Computed values

- Tl₃Sc₃PaS₈ (R3̄m), temp. 300 K: r2SCAN+rVV10 median group speed of heat-carrying modes in the direction of poorest heat conduction 1.0 km s⁻¹, median lifetime of phonons carrying heat along the worst-conducting direction 11 ps
- SrN (strontium mononitride) (C2/m), temp. 300 K: r2SCAN median group speed of heat-carrying modes in the direction of poorest heat conduction 1.8 km s⁻¹
- NaAlP2S6 (Fdd2), at 300 K: r2SCAN median vg of heat-carrying phonons along the κ_max direction 2.2 km s⁻¹, τ_median of heat carriers along the axis of largest κ 9.6 ps
- BaZnTe₂O₇ (Ama2), temp. 300 K: r2SCAN median group speed of heat-carrying modes in the direction of poorest heat conduction 2.0 km s⁻¹, median lifetime of phonons carrying heat along the worst-conducting direction 31 ps
- GdZnAsO (P4/nmm), temp. 600 K: r2SCAN median vg of heat-carrying phonons along the κ_max direction 1.9 km s⁻¹, τ_median of heat carriers along the axis of largest κ 3.6 ps
- Ba₂HOAt (C2/m), temp. 300 K: r2SCAN+rVV10 median group speed of heat-carrying modes in the direction of poorest heat conduction 1.0 km s⁻¹, median lifetime of phonons carrying heat along the worst-conducting direction 11 ps
- Cu₂HgIn₂S₅ (Cm), temp. 300 K: r2SCAN median group speed of heat-carrying modes in the direction of poorest heat conduction 1.6 km s⁻¹, median lifetime of phonons carrying heat along the worst-conducting direction 23 ps
- Mg2Cd3TeS4 (I-4m2), at 300 K: r2SCAN+rVV10 median vg of heat-carrying phonons along the κ_max direction 1.5 km s⁻¹, τ_median of heat carriers along the axis of largest κ 12 ps
- EuBi₂O₄I (P4/mmm), temp. 600 K: r2SCAN median vg of heat-carrying phonons along the κ_max direction 1.7 km s⁻¹, τ_median of heat carriers along the axis of largest κ 4.2 ps
- PdS₂O₇ (palladium(II) disulfate) (P2₁/c), temp. 300 K: r2SCAN κ-weighted median phonon speed 2.3 km s⁻¹
- TlCuPO₄ (C2/c), temp. 300 K: r2SCAN median group speed of heat-carrying modes in the direction of poorest heat conduction 1.1 km s⁻¹, median lifetime of phonons carrying heat along the worst-conducting direction 7.7 ps
- o'-P2O5 (Pnma), at 300 K: r2SCAN+rVV10 median group speed of heat-carrying modes in the direction of poorest heat conduction 2.4 km s⁻¹, median lifetime of phonons carrying heat along the worst-conducting direction 12 ps